crystal  symmetry  case  theory  formation energy with Fermi level in mid gap [eV]
wollastonite (CaSiO3)  No. 2  P_Si, site 2i at 0.23 0.11 0.31, in the growth that favours it most  r2SCAN with HSE06 band edges  0.18